Calculated properties

According to MACE-MPA-0 (machine-learned potential), Ta3Co3Al2 (space group R32, #155) has a unit-cell volume (hexagonal axes) of 349.1 Å³ and a number of atoms in the cell of 24. At the PBEsol level, Na2NiCl4 (space group I41/amd) shows a unit-cell volume (28 atoms) of 631.7 Å³ and a volume per atom of 22.56 Å³. According to r2SCAN+SOC, NbMoCu2Al4 (space group C222, #21) has a unit-cell volume (48 atoms) of 700.1 Å³. At the PBEsol level, BeZn3SeTe3 (space group R3m, #160) shows a unit-cell volume (hexagonal axes) of 604.6 Å³ and a number of formula units Z of 3.